Crystal & Space group & Theory & Result \\
\hline
Ba2AgLiTe2F2 & P-4m2, No. 115 & hybrid DFT (HSE06) & conventional cell volume (8 atoms) 199.9 Å³ \\
Nb2Ta2CN3 & Cm, No. 8 & PET-MAD-S 1.6 (machine-learned potential) & conventional cell volume (16 atoms) 175.4 Å³ \\
Ti3TaO8 & R-3, No. 148 & hybrid DFT (HSE06) & conventional cell volume (hexagonal axes) 353.7 Å³; number of formula units Z 3 \\
CdSiF6 & R-3, No. 148 & MS2 & conventional cell volume (hexagonal axes, 24 atoms) 301.4 Å³ \\